Formula & Space group & Functional & Birefringence in HSE06 & Refractive index in HSE06 \\
\hline
ordered SrZr0.5Ti0.5B2O6 & No. 148 & HSE06, on the structure from r2SCAN, of the electrons alone, at long wavelengths & 0.167 & 1.811 \\
GdLiO2 & No. 62 & HSE06, on the structure from r2SCAN, of the electrons alone, at long wavelengths & 0.112 & 1.875 \\